Computed values

Compound & Symmetry & Theory & Result \\
\hline
Hf1 Mn2 O6 Sn1 & No. 146 & r2SCAN+U & hole mass (in the ab plane) 8.8 m_e; hole mass (along c) 3.9 m_e \\
Ca1 Co1 Ge1 O4 & No. 62 & r2SCAN+U & hole mass (along b) 1.2 m_e; hole mass (along c) 6.1 m_e; hole mass (along a) 10 m_e \\
C$_{16}$H$_{17}$BrClNO$_{2}$ & No. 2 & r2SCAN+rVV10 & hole mass (at 6° from b) 15 m_e; hole mass (at 21° from [101]) 35 m_e \\
Hf1 I6 Li2 & No. 148 & r2SCAN+rVV10 & hole mass (in the ab plane) 2.3 m_e; hole mass (along c) 0.57 m_e \\